Formula & Space group & Theory & Remark & Result \\
\hline
chalcopyrite MgSiP2 & I-42d & r²SCAN & - & volume of the conventional unit cell (Z = 4) 332.4 Å³ \\
Ta$_{4}$AlC$_{3}$ & P6$_{3}$/mmc, No. 194 & r²SCAN-L & - & volume of the conventional unit cell (16 atoms) 204.8 Å³; volume per atom 12.80 Å³ \\
Hf3In4 & P4/mbm & PET-OMAD-S (machine-learned potential) & - & volume of the conventional unit cell 317.7 Å³; number of formula units Z 2 \\
Cd$_{2}$Zn$_{2}$SeS$_{3}$ & C2, No. 5 & r²SCAN+rVV10 & - & volume of the conventional unit cell 363.8 Å³; number of atoms in the cell 16 \\
V$_{5}$Ir & Cmmm, No. 65 & GGA-PBEsol & - & volume of the conventional unit cell 155.9 Å³; number of atoms in the cell 12 \\
C40 NbSi$_{2}$ & P6$_{2}$22, No. 180 & GGA-PBEsol & - & volume of the conventional unit cell 129.4 Å³; number of atoms in the cell 9 \\
InAlSb$_{2}$ & Cm, No. 8 & GGA-PBEsol & - & volume of the conventional unit cell 198.7 Å³; number of formula units Z 2 \\
Sb & I4/mmm & r²SCAN & doubtful: it relaxed to a cell whose proportions differ from the given one's by over 8% & volume of the conventional unit cell (2 atoms) 55.51 Å³; volume per atom 27.75 Å³ \\
GaAl$_{3}$B$_{5}$ & P$\bar{6}$m2, No. 187 & r²SCAN & - & volume of the conventional unit cell (18 atoms) 180.2 Å³ \\
LaNi4Cu & F-43m & DFT-LDA & - & volume of the conventional unit cell (Z = 4) 318.3 Å³ \\
In$_{8}$Te$_{3}$Se$_{3}$S$_{2}$ & Pm, No. 6 & PBE+D3(BJ) & - & volume of the conventional unit cell 493.3 Å³; number of formula units Z 1 \\
NdFeS3 & Pm-3m & PET-OMat-S (machine-learned potential) & - & volume of the conventional unit cell (5 atoms) 93.93 Å³ \\
Y$_{4}$IrCu$_{3}$ & Pmm2, No. 25 & r²SCAN & - & volume of the conventional unit cell (Z = 1) 172.2 Å³ \\
CsBaPuO$_{4}$ & I4mm, No. 107 & r²SCAN+U & - & volume of the conventional unit cell (Z = 2) 273.4 Å³ \\
AlGa$_{3}$N$_{2}$AsP & Cm, No. 8 & GGA-PBEsol & - & volume of the conventional unit cell (Z = 2) 253.1 Å³; volume per atom 15.82 Å³ \\
GeF$_{2}$ & P2$_{1}$2$_{1}$2$_{1}$, No. 19 & r²SCAN+D4 & - & volume of the conventional unit cell (12 atoms) 187.7 Å³ \\
ferroelectric LiTaO3 & R3c & PET-MAD-S 1.6 (machine-learned potential) & - & volume of the conventional unit cell (hexagonal axes, Z = 6) 314.2 Å³; volume per atom 10.47 Å³ \\
RhAl & P4/mmm, No. 123 & MS0 & - & volume of the conventional unit cell 26.26 Å³; number of atoms in the cell 2 \\
PbSnSSe & Pmm2, No. 25 & PET-OMat-S (machine-learned potential) & - & volume of the conventional unit cell 110.9 Å³; number of atoms in the cell 4 \\
TaNb$_{2}$Mo$_{3}$ & P4/mmm, No. 123 & GGA-PBEsol & - & volume of the conventional unit cell (6 atoms) 97.78 Å³; volume per atom 16.30 Å³ \\
Rb5Li6B11O22 & C2 & r²SCAN+D3 & - & volume of the conventional unit cell 1069 Å³; number of atoms in the cell 88; volume per atom 12.15 Å³ \\
Rb$_{2}$Sn$_{2}$O$_{3}$ & R$\bar{3}$m, No. 166 & SCAN & - & volume of the conventional unit cell (hexagonal axes) 484.3 Å³; number of atoms in the cell 21 \\
Cs$_{4}$Zn$_{2}$SnGeTe$_{8}$ & Cc, No. 9 & r²SCAN+rVV10 & - & volume of the conventional unit cell 2557 Å³; number of formula units Z 4 \\
3R-MoSSe & R3m & PBE+D3(BJ) & - & volume of the conventional unit cell (hexagonal axes) 165.6 Å³; number of formula units Z 3 \\